Computed values

CeGeSi (space group I41md) was studied in r²SCAN (remark: the magnetic order is undecided), where its net magnetization equals 0.00 μB/atom.
Within r²SCAN, CrPd2 (space group Pnma) is found to have a net magnetization of 0.00 μB/atom.
Pr3Nd2Te6 (space group C2/m) was studied in rev-vdW-DF2 (remark: 4f moments left out), where its net magnetization equals 0.00 μB/atom.
KPb2MgZnV3O12 (space group Ibca) was studied in r2SCAN+U, where its net magnetization equals 0.00 μB/atom.
Within WC, MnPt6In (space group P4/mmm) is found to have a net magnetization of 0.51 μB/atom.
OsPt6Ni (space group P4/mmm) was studied in DFT-LDA, where its net magnetization equals 0.05 μB/atom.
Within r²SCAN, MgNb2O4 (space group Pbcm) is found to have a net magnetization of 0.00 μB/atom.
spinel MnRh2O4 was studied in r2SCAN+U, where its net magnetization equals 0.00 μB/atom.
Within PBEsol+SOC, HfNi5 (space group Cmmm) (with the lattice vectors of HfPd5) is found to have a net magnetization of 0.06 μB/atom.
Within r2SCAN+U, NiCr3O6 (space group R-3) is found to have a net magnetization of 1.00 μB/atom.
Fe3Co3Ni2 (space group P2/m) (1:1 superlattice) was studied in GGA-PBEsol, where its net magnetization equals 1.70 μB/atom.
Within r²SCAN, CaPd3Si2 (space group C2/m) is found to have a net magnetization of 0.00 μB/atom.